Calculated properties

Crystal & Functional & Remark & Φ$_{Bn}$ [eV] & Φ$_{Bp}$ [eV] \\
\hline
Ta$_2$Si(101) [I4/mcm] contact to NdS$_2$(100) [P2$_1$/c] & r2SCAN+rVV10 with HSE06 band edges & this method failed a lab check: a barrier's change between two metals on one substrate; 4f levels left out & -0.35 & 1.37 \\
Cmcm Hf3AlN(001) on P63mc ZnS(10-10) [4H polytype] & r2SCAN+rVV10 with HSE06 band edges & this method failed a lab check: a barrier's change between two metals on one substrate & 0.675 & 2.77 \\